DFT (r2SCAN) predicts that Y3Rh4In (space group R-3m) has a closest Y–Rh contact distance of 2.81 angstrom and a closest Rh–In contact distance of 2.88 angstrom. DFT-PBEsol predicts that Zn2MgWO6 (space group P21/c) (remark: doubtful) has a m_e* of 1.02 m_0. r²SCAN+rVV10 gives La3AsTe2 (space group Immm) a bare Drude plasma energy of 4.06 eV, a lowest principal unscreened plasma frequency of 3.42 eV, an energy of the lowest plasmon mode of 1.50 eV, a width of the transparent region above the plasmon frequency of 0.00 eV, a total solar absorptance of an opaque surface of 60 % and a VLT (10 nm film) of 68 %. r²SCAN+U+rVV10 gives Ni3SnO5 (space group P2_1/m) a largest atomic magnetic moment of 1.66 Bohr magnetons, a saturation magnetisation μ_0M_s of 0.00 T and an energy change from FM to the most stable non-FM ordering of -101 meV per magnetic atom.